DFT results

DFT-r2SCAN predicts that orthorhombic Ba12Au5In in #71 has an energy above hull of 24 meV/atom, a cohesive energy of 2.96 eV/atom, a states at Fermi level of 0.72 per eV per atom, an unenhanced Sommerfeld coefficient of 30.4 mJ/(mol K²), a density of 6.05 g/cm³ and a formation energy with spin-orbit coupling of -0.519 eV/atom.
DFT-r2SCAN gives CaYMg14 in P-6m2 an energy above hull of 56 meV/atom, a cohesive energy of 1.88 eV/atom, a states at Fermi level of 0.46 per eV per atom, an unenhanced Sommerfeld coefficient of 17.4 mJ/(mol K²) and a density of 1.98 g/cm³.
DFT-r2SCAN gives RhPt4Cu3 in I4/mmm an energy above hull of 20 meV/atom, a cohesive energy of 5.11 eV/atom, a states at Fermi level of 0.58 per eV per atom, an unenhanced Sommerfeld coefficient of 10.88 mJ/(mol K²), a density of 16.21 g/cm³ and a formation energy with spin-orbit coupling of -0.124 eV/atom.
DFT-r2SCAN gives LaPdPt2Al2 in P-3m1 an energy above hull of 0.0 meV/atom, a cohesive energy of 5.59 eV/atom, a states at Fermi level of 0.45 per eV per atom, an unenhanced Sommerfeld coefficient of 6.36 mJ/(mol K²), a density of 10.17 g/cm³ and a formation energy with spin-orbit coupling of -1.141 eV/atom.